Ca3Al2O6 (C3A) (I4/mmm, #139), temperature: 600
functional: HSE06
largest eigenvalue of the κ_l tensor at 600 K (HSE06 + BTE): 4.59 W/mK
average isotopically pure lattice thermal conductivity at 600 K (BTE, HSE06): 3.91 W/mK
HSE06-BTE ratio of four-phonon to total scattering for heat-conducting modes at T = 600 K: 20.0 %
HSE06 BTE mean free path Λ_50 at 50% thermal conductivity accumulation at 600 K: 1.6 nm
HSE06 lattice thermal conductivity in the a direction at 600 K from the phonon BTE: 4.59 W/mK
lattice thermal conductivity along the b axis at 600 K from the Boltzmann transport equation with HSE06: 4.59 W/mK